DFT results

We ran DFT-r2SCAN on SrCu₃S₃ [No. 148] and found that its colour CIELAB (L*) is 45, its colour CIELAB (a*) is 1, its colour CIELAB (b*) is -9 and its colour CIELAB (C*) is 10.
We ran DFT (LDA) on ordered Ba₀.₂₅Sr₀.₇₅AuSn [No. 12] and found that its calculated band gap is 0.00 eV.
When Ni₅Cu₂Zn [No. 139] is calculated with DFT-r2SCAN, the width of hyperbolic range is 0.00 eV and the mean interband ε2 from 800 to 2500 nm is 52.
We ran r²SCAN + SOC on K₂Cu(SeO₄)₂ [No. 2] and found that its spin magnetisation is 0.05 T.
When ordered Ta₀.₅Nb₀.₅Au [No. 35] is calculated with DFT-r2SCAN, the plasma frequency is 5.96 eV, the rms Fermi velocity is 6.02 ×10⁵ m/s, the resistivity times mean free path is 9.07 ×10⁻¹⁶ Ω m², the lowest plasma frequency is 4.90 eV, the highest plasma frequency is 6.65 eV and the resistivity times mean free path along best axis is 6.71 ×10⁻¹⁶ Ω m².
When Zr5Ru [Cmmm] (on the lattice of Nb5Ru) is calculated with DFT-r2SCAN, the mean distance to the nearest neighbour is 2.731 Å and the mean distance from the Zr site to its first shell of neighbours is 2.999 Å.
When ordered Ba₀.₅Sr₁.₅Ni [No. 12] is calculated with r²SCAN+rVV10, the magnetisation is 0.005 T and the spin polarisation at Fermi level is 1 %.
When U₂S₃I₂ [No. 12] is calculated with r²SCAN+rVV10, the energy above hull is 69 meV/atom, the cohesive energy is 4.91 eV/atom, the density is 7.37 g/cm³ and the formation energy with spin-orbit coupling is -1.457 eV/atom.
When Ta₂MoO₈ [No. 35] (5 GPa) is calculated with DFT-r2SCAN (remark: doubtful), the electron effective mass is 0.61 m_e.
We ran DFT-r2SCAN on LaCoAl [C2/m] and found that its field gradient Vzz (La) is 15.9 ×10²¹ V/m², its field gradient's asymmetry (La) is 0.26, its quadrupole coupling size (La) is 79.4 MHz, its highest NQR line (La) is 16.9 MHz, its field gradient Vzz (Co) is 10.2 ×10²¹ V/m² and its field gradient's asymmetry (Co) is 0.29.
When Li₂HfAsP [No. 156] is calculated with DFT-r2SCAN, the formation energy is -1.03 eV/atom.
We ran r²SCAN+rVV10 on the 2D heterostructure MoSTe/MoS₂ and found that its binding energy is 18.25 meV/Å², its spacing is 3.664 Å and its interface dipole is -0.158 eV.
We ran DD-RSH-CAM on a missing Bi atom in Sr₄BiI₅ [No. 12] (remark: further charges may be stable) and found that its transition level above valence band (+3/+2) is 0.33 eV, its transition level below conduction band (+3/+2) is 2.37 eV, its transition level above valence band (+2/+1) is 0.74 eV, its transition level below conduction band (+2/+1) is 1.96 eV, its transition level above valence band (+1/0) is 2.59 eV and its transition level below conduction band (+1/0) is 0.11 eV.
We ran DFT-HSE06 on Fr₅CuO₂Te [No. 123] and found that its calculated band gap is 1.49 eV.
When an As dopant on a Si site (site 4 of 5) in Si₅C₇ [No. 25] (1/20 substitution) is calculated with DFT-HSE06, the density of states within about 0.4 eV of the Fermi level is 0.097 states/eV per atom.
We ran RS-DDH on HfPtSi [No. 216] (5 GPa) and found that its calculated smallest direct gap is 2.546 eV.
We ran DFT-r2SCAN on Na₂LiRhH₄ [No. 63] and found that its energy above hull is 25 meV/atom, its cohesive energy is 2.68 eV/atom and its density is 2.76 g/cm³.
When a neutral Sc vacancy (site 2 of 3) in YSc3Al4N8 [Cm] (64-atom cell, from the pure elements) is calculated with optB88-vdW (remark: doubtful: it includes the strain energy of another functional's geometry), the formation energy is 8.33 eV.
We ran PBE0 on NaCu₂VTe₄ [No. 111] and found that its calculated smallest direct gap is 2.158 eV.
We ran DFT-r2SCAN on lithium perrhenate [No. 217] and found that its magnetic moment is 0.00 μB/atom.
We ran vdW-DF2 on an Al dopant on a Ga site (site 1 of 2) in ordered In₀.₅Ga₀.₅Se [No. 160] (1/8 substitution) and found that its substitution energy is -0.69 eV.
When a missing Si atom in 6H-silicon carbide [No. 186] (on the 2b lattice site, (x, y, z) = (1/3, 2/3, 0.17)) is calculated with r²SCAN with HSE06 band edges, the zero phonon line (electron capture at charge +2) is 1.47 eV, the relaxation energy (electron capture at charge +2) is 0.36 eV, the mean phonon energy (electron capture at charge +2) is 91 meV, the lower bound on the Huang Rhys factor (electron capture at charge +2) is 4.0, the classical barrier to nonradiative capture (electron capture at charge +2) is 0.85 eV and the emission peak if radiative (electron capture at charge +2) is 1.11 eV.
We ran DFT-HSE06 on CuAu2F12 [C2/c] and found that its sizes of the largest moments within atomic spheres (Cu) is 0.84 μB.
When Fe₂CoPt₃ [No. 65] is calculated with DFT-r2SCAN, the volume is 13.7 Å³/atom.